First-principles data

| Crystal | Space group | System | observed | Theory | Remark | Result |
|---|---|---|---|---|---|---|
| MgSi2O5 | Pbcn | - | - | HSE | - | calculated direct band gap 6.89 eV |
| La4PtN2 | Cmcm | - | - | r²SCAN | - | calculated E_g (with SOC) 0.00 eV |
| CuCd2AlS4 | Cm | - | - | HSE | - | net spin moment 0.00 Bohr magnetons per atom |
| MgCdGe2P4 | I-4 | holes | - | r2SCAN with spin–orbit coupling | - | thermopower at 900 K for a doping level of 1e+18 cm⁻³ 709 uV/K; thermopower at 900 K for a doping level of 1e+19 cm⁻³ 511 uV/K; thermopower at 900 K for a doping level of 1e+20 cm⁻³ 319 uV/K; thermopower at 900 K for a doping level of 1e+21 cm⁻³ 152 uV/K |
| BaPdScS3 | Cmcm | - | - | r²SCAN | - | C12 54.6 GPa; C22 94.4 GPa; C23 41.4 GPa; C33 115 GPa |
| Ti4PtIn | C2/m | - | - | r²SCAN | - | CIELAB lightness L* 79; redness (a*) 0.00; CIELAB b* (+ yellow, − blue) 4; CIELAB chroma 4 |
| In4P3N | P-43m | - | - | WC | doubtful: it includes the strain energy of another functional's geometry | mixing enthalpy with respect to F-43m InP and F-43m InN 95.10 meV per atom |
| SNF | P-42_1c | at 3 GPa | - | HSE06+D3(BJ) | - | calculated E_g (direct) 5.059 eV |
| La2Zr2O7 | Fd-3m | - | linear thermal expansion coefficient = 9.2 10⁻⁶/K | r²SCAN | - | direction-averaged coefficient of linear thermal expansion (CLTE) at 300 K 9.7 ppm/°C; mean coefficient of linear thermal expansion from 300 to 1000 K 10.8 ppm/°C; coefficient of thermal expansion at 300 K in the full quasiharmonic approximation 10.5 ppm/°C; mode-averaged Grüneisen parameter ⟨γ⟩ at T = 300 K 2.08; rate of pressure rise with temperature at constant volume at 300 K 4.9 MPa/K; zero-point volume expansion 0.60 % of volume |
| RaPbCl6 | R-3 | on the lattice of RaSnCl6 | - | HSE06+BSE | - | binding energy of the first direct exciton 1.159 eV; lowest bright exciton energy 1.989 eV |
| CaPt6B3 | Cm | - | - | r²SCAN | - | plasma frequency 3.40 eV; RMS Fermi velocity 4.60 ×10⁵ m/s; resistivity–mean free path product (ρλ) 21.6 ×10⁻¹⁶ Ω m²; smallest intraband plasma frequency 2.78 eV; Drude plasma energy (maximum over directions) 4.36 eV; ρ_0λ along the best axis 13.5 ×10⁻¹⁶ Ω m² |
| BaNiPdSb2 | I-4m2 | - | - | r²SCAN | - | ε″ (interband, 3 eV) 6.4; ε″ (interband, 5 eV) 8.2 |
| Zn3AlAs3 | P4/nmm | - | - | r2SCAN+rVV10 | - | ΔE_f -0.16 eV/atom |
| MgGa2SnN4 | Amm2 | - | - | r2SCANh | - | photon energy at which the absorption coefficient reaches 10 μm⁻¹ 3.290 eV; refractive index n (λ = 193 nm) 2.896; extinction coefficient at 193 nm 0.908 |
| SrCaFeN2 | C2/m | -2.25% uniaxial strain along [100], other dimensions held | - | HSE | - | net spin moment 0.00 Bohr magnetons per atom |
| W2AlGe3 | P4mm | - | - | r²SCAN | - | ε″ (interband, 3 eV) 18; ε″ (interband, 5 eV) 19 |
| CoFeB | I4/mcm | disordered solid solution | - | r²SCAN | - | ΔE_f -0.22 eV/atom |
| La2Bi2Ti3O12 | Fmm2 | - | - | r²SCAN | - | ΔE_f -2.99 eV/atom |
| K2RbSc3Te6 | Cm | - | - | r²SCAN | - | min. optical phonon freq. at Γ (imag. as negative) 66.23 cm⁻¹; mean clamped-ion dielectric constant 6.953; orientationally averaged refractive index in the long-wavelength limit 2.637 |
| arsenic replacing silicon at the interface between TiSi(001) and Si(111) | - | 1.95×10¹⁴ per cm² | - | r²SCAN | an idealized interface; this method failed its lab check | change in the conduction-band Schottky barrier with dopant segregation (doped − undoped) -0.10 eV |
| CdBe4SSe4 | I-4m2 | - | - | HSE | - | ΔE_f -0.89 eV/atom |
| Rb5SiAs3 | Pnma | - | - | r2SCAN+rVV10 | - | density of states effective mass for electrons 1.5 m₀; conduction-band effective DOS at 300 K 4.4e+19 cm⁻³; spacing of the two lowest CBs 0.00 eV; effective mass of holes 2.6 m₀; density-of-states mass m_d* for holes 3.6 m₀; effective density of states for holes at T = 300 K 1.7e+20 cm⁻³ |
| LaCu2P2 | I4/mmm | (100) face, 11.6 Å film | - | HSE | - | calculated bandgap 0.00 eV |
| HfZr2TiN4 | Pmm2 | - | - | PBEsol+DMFT | - | long-time d-shell moment in the paramagnet (maximum over sites) 0.066 μ_B; largest equal-time local magnetic moment of any d shell 1.402 μ_B; mass enhancement factor 1.061 |
| TaWIr2 | Pmmm | - | - | r²SCAN | - | avg. Bader vol. (Ta) 12.4 Å3; avg. Bader vol. (W) 13.6 Å3; avg. Bader vol. (Ir) 17.7 Å3 |
| Pd5CdP | P4/mmm | - | - | r²SCAN | - | V/N 15.5 A^3/atom |
| NdB2C2 | P4/mbm | - | - | r²SCAN | - | DOS at E_F 0.19 per eV per atom |
| dichromium carbide | P-3m1 | - | - | r²SCAN | - | shear modulus G 133 GPa; Young's modulus of elasticity 307 GPa; Poisson's ratio σ 0.15; density 6.35 g/cc; hydrostatic bulk modulus 147 GPa; universal anisotropy index A^U 0.48 |
| Al4PAs3 | P-4m2 | - | - | r²SCAN | - | elastic stiffness constant C13 58.68 GPa; elastic stiffness constant C33 122.1 GPa; elastic stiffness constant C44 60.51 GPa; isotropic Poisson ratio (VRH) 0.255; Vickers hardness predicted by an empirical model 7.076 GPa; longitudinal sound speed in the polycrystalline material 6.479 km s⁻¹ |
| InRuO4 | P21/c | at 300 K | - | r²SCAN | - | a-axis lattice thermal conductivity 12 W m⁻¹ K⁻¹; b-axis lattice thermal conductivity 10 W m⁻¹ K⁻¹; c-axis lattice thermal conductivity 12 W m⁻¹ K⁻¹ |
| Ag2CuAl3 | Cmmm | - | - | rev-vdW-DF2 | - | D(E) averaged from about 0.2 eV below to about 0.2 eV above E_F 0.377 states/eV per atom |
| TaTiSi | P4/nbm | 2 + 2 superlattice | - | HSE | - | V/N 15.6 A^3/atom |